Na3Sr2PaSe6 [#12] | r2SCAN+rVV10 | field gradient Vzz (Sr) 1.97 ×10²¹ V/m² | field gradient's asymmetry (Sr) 0.19 | quadrupole coupling size (Sr) 14.6 MHz | highest NQR line (Sr) 2.42 MHz | field gradient Vzz (Pa) -3.77 ×10²¹ V/m² | field gradient's asymmetry (Pa) 0.09
GeWO4 [#15] | r2SCAN+U | field gradient Vzz (Ge) 11.8 ×10²¹ V/m² | field gradient's asymmetry (Ge) 0.51 | quadrupole coupling size (Ge) 56.1 MHz | highest NQR line (Ge) 9.15 MHz | field gradient Vzz (W) -19.2 ×10²¹ V/m² | field gradient's asymmetry (W) 0.66
Ag2RuO4 [#62] | r²SCAN | field gradient Vzz (Ag) 4.25 ×10²¹ V/m² | field gradient's asymmetry (Ag) 0.82 | field gradient Vzz (Ru) -15.2 ×10²¹ V/m² | field gradient's asymmetry (Ru) 0.50 | quadrupole coupling size (Ru) 169 MHz | highest NQR line (Ru) 48.5 MHz
Ca2AcSnN [P4/mmm] | r2SCAN+rVV10 | field gradient Vzz (Ca) -7.50 ×10²¹ V/m² | field gradient's asymmetry (Ca) 0.04 | quadrupole coupling size (Ca) 7.40 MHz | highest NQR line (Ca) 1.58 MHz | field gradient Vzz (Ac) -52.2 ×10²¹ V/m² | field gradient's asymmetry (Ac) 0.00
CsInCl4 [I41/a] | r2SCAN+rVV10 | field gradient Vzz (Cs) 0.182 ×10²¹ V/m² | field gradient's asymmetry (Cs) 0.00 | quadrupole coupling size (Cs) 0.015 MHz | highest NQR line (Cs) 0.003 MHz | field gradient Vzz (In) 1.61 ×10²¹ V/m² | field gradient's asymmetry (In) 0.00
Li2PaNpO6 [#148] | r²SCAN | field gradient Vzz (Li) 0.26 ×10²¹ V/m² | field gradient's asymmetry (Li) 0.00 | quadrupole coupling size (Li) 0.248 MHz | highest NQR line (Li) 0.124 MHz | field gradient Vzz (O) 1.57 ×10²¹ V/m² | field gradient's asymmetry (O) 0.14
CaGa2 [#74] | r²SCAN | field gradient Vzz (Ca) 0.79 ×10²¹ V/m² | field gradient's asymmetry (Ca) 0.11 | quadrupole coupling size (Ca) 0.779 MHz | highest NQR line (Ca) 0.167 MHz | field gradient Vzz (Ga) 1.77 ×10²¹ V/m² | field gradient's asymmetry (Ga) 0.78
Fr3Ca2I2Cl5 [#139] | r2SCAN+rVV10 | field gradient Vzz (Ca) 0.131 ×10²¹ V/m² | field gradient's asymmetry (Ca) 0.00 | quadrupole coupling size (Ca) 0.129 MHz | highest NQR line (Ca) 0.028 MHz | field gradient Vzz (I) 7.95 ×10²¹ V/m² | field gradient's asymmetry (I) 0.00
Na2CdTiF8 [#65] | r²SCAN | field gradient Vzz (Ti) 2.22 ×10²¹ V/m² | field gradient's asymmetry (Ti) 0.74 | quadrupole coupling size (Ti) 13.3 MHz | highest NQR line (Ti) 2.68 MHz
Ca7Sn2GeN2 [Cmmm] | r²SCAN | field gradient Vzz (N) 1.07 ×10²¹ V/m² | field gradient's asymmetry (N) 0.54 | quadrupole coupling size (N) 0.527 MHz | highest NQR line (N) 0.466 MHz
RbPaTe2Cl [#11] | r2SCAN+rVV10 | field gradient Vzz (Rb) -1.84 ×10²¹ V/m² | field gradient's asymmetry (Rb) 0.56 | quadrupole coupling size (Rb) 5.94 MHz | highest NQR line (Rb) 3.12 MHz | field gradient Vzz (Cl) 3.05 ×10²¹ V/m² | field gradient's asymmetry (Cl) 0.08
TiFeCoZn [#47] | r²SCAN | field gradient Vzz (Ti) -0.64 ×10²¹ V/m² | field gradient's asymmetry (Ti) 0.10 | quadrupole coupling size (Ti) 3.79 MHz | highest NQR line (Ti) 0.812 MHz | field gradient Vzz (Fe) 4.43 ×10²¹ V/m² | field gradient's asymmetry (Fe) 0.23